At the r2SCAN level, EuTiTaO₆ (P312) shows a volume of the unit cell of 115.5 Å³, a number of atoms in the cell of 9 and a volume per atom of 12.83 Å³.